Computed values

- wurtzite GaN (space group P63mc), Cd on Ga's site next to a vacancy of Ga: HSE06 (remark: Cd_Ga–v_Ga(+2) can rearrange into a lower defect; the host may rearrange around Cd_Ga–v_Ga(+2); Cd_Ga–v_Ga can rearrange into a lower defect) M_tot (q = +2) 2 μB
- rock-salt MgO, magnesium vacancy complexed with magnesium-site aluminum (V_Mg–Al_Mg): HSE06 M_tot (q = +2) 3 μB, M_tot (q = +1) 2 μB, M_tot (q = 0) 1 μB, M_tot (q = -1) 0 μB
- wurtzite ZnO, oxygen-site sulfur complexed with zinc-site lithium (S_O–Li_Zn): HSE06 (remark: Li_Zn–S_O(+3) has rearranged away from the named sites; Li_Zn–S_O(+3) may not be converged) M_tot (q = +3) 0 μB
- alpha-Al2O3 (space group R-3c, No. 167), interstitial hydrogen atom complexed with oxygen-site nitrogen (H_i–N_O): HSE06 (remark: N_O–H_i(+4) may not be converged; the host may rearrange around N_O–H_i(+4)) M_tot (q = +4) 0 μB
- α-quartz GeO2 (space group P3121), F on O's site next to a vacancy of Ge: HSE06 (remark: F_O–v_Ge(+1) can rearrange into a lower defect; F_O–v_Ge can rearrange into a lower defect) M_tot (q = +1) 0 μB
- romarchite (SnO), interstitial hydrogen atom complexed with tin-site potassium (H_i–K_Sn): HSE06 M_tot (q = 0) 0 μB
- monoclinic ZrO2 (space group P2_1/c, No. 14), zirconium vacancy complexed with oxygen-site fluorine (V_Zr–F_O): HSE06 (remark: the host may rearrange around F_O–v_Zr(0); F_O–v_Zr can rearrange into a lower defect) M_tot (q = 0) 1 μB
- cuprite Cu2O, copper divacancy (V_Cu–V_Cu): HSE06 M_tot (q = 0) 2 μB, M_tot (q = -2) 0 μB
- cubic Y2O3 (space group Ia-3), Hf on Y's site next to a vacancy of O: HSE06 M_tot (q = +3) 0 μB, M_tot (q = +2) 1 μB, M_tot (q = +1) 0 μB, M_tot (q = 0) 1 μB, M_tot (q = -1) 0 μB, M_tot (q = -2) 1 μB
- InGaZnO4 (space group P2/m, No. 10), indium vacancy complexed with zinc-site lithium (V_In–Li_Zn), an ordered alloy: HSE06 (remark: Li_Zn–v_In can rearrange into a lower defect) M_tot (q = -3) 1 μB
- beta-Ga2O3 (space group C2/m, No. 12), gallium-site tin complexed with gallium-site tin (Sn_Ga–Sn_Ga): HSE06 M_tot (q = +2) 0 μB
- alpha-quartz SiO2, silicon-site boron complexed with silicon-site aluminum (B_Si–Al_Si): HSE06 (remark: the host may rearrange around Al_Si–B_Si(0)) M_tot (q = 0) 0 μB
- zinc-blende GaAs, gallium-site copper (Cu_Ga): HSE06 M_tot (q = 0) 2 μB, M_tot (q = -1) 1 μB, M_tot (q = -2) 0 μB
- rutile (TiO2), titanium-site magnesium complexed with titanium-site gallium (Mg_Ti–Ga_Ti): HSE06 (remark: sensitive to the host's soft mode; Ga_Ti–Mg_Ti(0) may not be converged) M_tot (q = 0) 1 μB
- ordered Hf0.5Zr0.5O2 (space group Pc, No. 7), interstitial hydrogen atom complexed with hafnium-site tantalum (H_i–Ta_Hf), an ordered alloy: HSE06 (remark: some electrons of Ta_Hf–H_i(-3) may be the host's own) M_tot (q = -3) 1 μB
- tetragonal rutile SnO2, tin-site antimony complexed with tin-site gallium (Sb_Sn–Ga_Sn): HSE06 M_tot (q = +2) 2 μB, M_tot (q = +1) 1 μB, M_tot (q = 0) 0 μB